First-principles data

Within r²SCAN, tetragonal Al<sub>8</sub>IrTi<sub>2</sub> in No. 123 is found to have a cell volume V (Z = 1) of 175.5 Å³.
Within r²SCAN+D4, rhombohedral NaHS (sodium bisulfide) in No. 160 is found to have a cell volume V (hexagonal axes, Z = 3) of 150.3 Å³.
Within GGA-PBE, Pb4Sn2P2O13 in Imm2 is found to have a cell volume V of 538.0 Å³ and a number of atoms in the cell of 42.
Within revPBE+D3(BJ), 2H-zinc(II) selenide is found to have a cell volume V (Z = 2) of 89.69 Å³ and a volume per atom of 22.42 Å³.
Within r²SCAN+rVV10, orthorhombic Ti<sub>5</sub>Co<sub>6</sub>Mo in No. 65 is found to have a cell volume V (24 atoms) of 317.6 Å³ and a volume per atom of 13.23 Å³.
Within r²SCAN, monoclinic Nb<sub>2</sub>TaP<sub>3</sub> in No. 8 is found to have a cell volume V of 381.4 Å³ and a number of atoms in the cell of 24.
TaSi2 in I4/mmm was studied in PET-MAD-S 1.6 (machine-learned potential), where its cell volume V equals 85.84 Å³ and its number of atoms in the cell equals 6.
Within PET-OMAD-S (machine-learned potential), cubic AgAuCd<sub>2</sub> in No. 225 is found to have a cell volume V of 290.3 Å³ and a number of formula units Z of 4.
Ti6CoS2 in P-62m was studied in SevenNet-l3i5 (machine-learned potential), where its cell volume V (9 atoms) equals 129.1 Å³.
Within r²SCAN, K2Pd2S4U in No. 12 is found to have a cell volume V of 411.8 Å³ and a number of formula units Z of 2.
Within r²SCAN, triclinic SnCs<sub>4</sub>Ge<sub>8</sub> in No. 1 is found to have a cell volume V of 506.1 Å³ and a number of atoms in the cell of 13.
Within r²SCAN+rVV10, Ba3Sn2P4 in P21/c is found to have a cell volume V (Z = 4) of 1105 Å³ and a volume per atom of 30.70 Å³.
Within r²SCAN, tetragonal Pd<sub>8</sub>Mo in No. 139 is found to have a cell volume V (18 atoms) of 267.5 Å³.
CsTcF6 in R-3m was studied in r²SCAN, where its cell volume V (hexagonal axes) equals 434.3 Å³ and its number of atoms in the cell equals 24.
Within HSE, monoclinic NaO<sub>2</sub>Br in No. 14 is found to have a cell volume V of 287.3 Å³ and a number of atoms in the cell of 16.
Within r²SCAN, triclinic ZrCa<sub>4</sub>N<sub>4</sub> in No. 2 is found to have a cell volume V of 305.3 Å³ and a number of formula units Z of 2.
W2Co2NiRh in C2 was studied in GGA-PBEsol, where its cell volume V (12 atoms) equals 150.2 Å³.
YCuTe2 in P2/m was studied in PET-OMat-S (machine-learned potential), where its cell volume V equals 224.8 Å³ and its number of formula units Z equals 2.
tetragonal Ga<sub>2</sub>AlIn<sub>5</sub>Ba<sub>2</sub> in No. 115 was studied in PET-OMAD-S (machine-learned potential), where its cell volume V equals 263.2 Å³ and its number of formula units Z equals 1.
Within GGA-PBEsol, hcp magnesium metal in No. 194 is found to have a cell volume V of 45.01 Å³ and a number of atoms in the cell of 2.
rhombohedral In<sub>2</sub>Y<sub>2</sub>BN<sub>5</sub> in No. 166 was studied in HSE, where its cell volume V (hexagonal axes) equals 353.7 Å³ and its number of formula units Z equals 3.
cubic ScAlO<sub>3</sub> (scandium orthoaluminate) in No. 221 was studied in r²SCAN, where its cell volume V equals 47.06 Å³ and its number of formula units Z equals 1.
mitrofanovite Pt3Te4 in R-3m was studied in r²SCAN+rVV10, where its cell volume V (hexagonal axes, Z = 3) equals 497.3 Å³ and its volume per atom equals 23.68 Å³.
trigonal Zn<sub>2</sub>MgO<sub>3</sub> in No. 164 was studied in rigid-ion Morse (force field), where its cell volume V equals 55.24 Å³ and its number of formula units Z equals 1.